Simulation summary

GFN1-xTB (tight binding) gives TiPt8 [I4/mmm] a unit cell volume of 302.8 Å³ and a number of atoms in the cell of 18.
HSE06 hybrid DFT predicts that HfVSi2C4 [P3m1] has a cell volume (8 atoms) of 94.86 Å³.
r2SCAN+rVV10 predicts that BeF2 [#140] has a conventional cell volume (12 atoms) of 130.3 Å³.
r2SCAN+U+rVV10 gives TiCl3 [#144] a unit cell volume of 581.5 Å³, a number of formula units Z of 6 and a volume per atom of 24.23 Å³.